With DFT (r2SCAN), we obtain for Ca2MnPt7P3 (I-4m2) a local magnetic moment on Mn of 4.29 Bohr magnetons.

With r²SCAN+rVV10, we obtain for Rb2Pu2TiS6 (C2/m) a local magnetic moment on Pu of 4.64 Bohr magnetons and a local magnetic moment on Ti of 0.22 Bohr magnetons.

With r²SCAN+U+rVV10, we obtain for Ra2CuBr6 (P21/c) a local magnetic moment on Cu of 0.49 Bohr magnetons.

With DFT (r2SCAN), we obtain for Fe4ZnC (C2/c) a local magnetic moment on Zn of -0.06 Bohr magnetons and a local magnetic moment on C of -0.17 Bohr magnetons.

Calculations on CoPd3Pt4 (I4/mmm) with DFT (r2SCAN) yield a local magnetic moment on Co of 2.34 Bohr magnetons and a local magnetic moment on Pt of 0.38 Bohr magnetons.

With r²SCAN+U, we obtain for CuCrO3 (C2/m) a local magnetic moment on Cu of -0.78 Bohr magnetons and a local magnetic moment on Cr of 2.02 Bohr magnetons.

Calculations on Ba5PuN4F2 (Amm2) with DFT (r2SCAN) yield a local magnetic moment on Pu of 3.44 Bohr magnetons.

With DFT (r2SCAN), we obtain for Mn3RuPt12 (P4/mmm) a local magnetic moment on Ru of 2.15 Bohr magnetons.